First-principles data

We ran DFT (r2SCAN) on Ta2Nb5Ir (space group I4/mmm) and found that its states at Fermi level with spin-orbit coupling is 0.65 per eV per atom and its cohesive energy with spin-orbit coupling is 6.90 eV/atom.

We ran DFT (r2SCAN) on ZrAu8 (space group I4/mmm) and found that its states at Fermi level with spin-orbit coupling is 0.48 per eV per atom.

We ran DFT (r2SCAN) on Pa2AsON (space group P3m1) and found that its states at Fermi level with spin-orbit coupling is 0.41 per eV per atom.

When Hf2S3 (space group Cc) is calculated with DFT (r2SCAN), the states at Fermi level with spin-orbit coupling is 0.42 per eV per atom and the cohesive energy with spin-orbit coupling is 5.93 eV/atom.

We ran DFT (r2SCAN) on Hf3PdPt2Zn2Al (space group Amm2) and found that its states at Fermi level with spin-orbit coupling is 0.51 per eV per atom.

We ran DFT (r2SCAN) on NbCo4Au (space group F-43m) and found that its states at Fermi level with spin-orbit coupling is 1.02 per eV per atom.

We ran DFT (r2SCAN) on CaAu3Ga (space group Pa-3) and found that its states at Fermi level with spin-orbit coupling is 0.32 per eV per atom.

When Sr2Ca6PtAg (space group Fm-3m) is calculated with DFT (r2SCAN), the states at Fermi level with spin-orbit coupling is 0.62 per eV per atom.

We ran DFT (r2SCAN) on Ge2TaNbS4 (space group P-6m2) and found that its states at Fermi level with spin-orbit coupling is 0.28 per eV per atom.

We ran DFT (r2SCAN) on CeCu5Sn (space group Pnma) and found that its states at Fermi level with spin-orbit coupling is 0.42 per eV per atom.

When Tb2ErIn3Te6 (space group C2/m) is calculated with r2SCAN+rVV10, the states at Fermi level with spin-orbit coupling is 0.019 per eV per atom.

We ran DFT (r2SCAN) on Nb4Mo3Ir (space group Pmmm) and found that its states at Fermi level with spin-orbit coupling is 0.64 per eV per atom.